DFT results

formula  symmetry  theory  remark  formation energy [eV per atom]
HfCo₄Ru  F4̄3m, cubic  DFT-r2SCAN  -  -0.2
C₁₃H₁₁ClN₂O₂  P2₁, monoclinic  r2SCAN+rVV10  -  0.0
Y₂Rh₃Ge  P6₃/mmc, hexagonal  DFT-r2SCAN  -  -0.9
CaCu₂O₃  Pmmn, orthorhombic  LAK  doubtful: it includes the strain energy of another functional's geometry  -1.7
Te₃SeO₁₂  R3̄, rhombohedral  r2SCAN+rVV10  -  -0.8
NbPt₃  Pm3̄m, cubic  MACE-MPA-0 (machine-learned potential)  -  -0.5
Rh₂VSn  I4/mmm, tetragonal  DFT-r2SCAN  -  -0.5
Ti₃SbN  Pm3̄m, cubic  DFT-r2SCAN  -  -1.0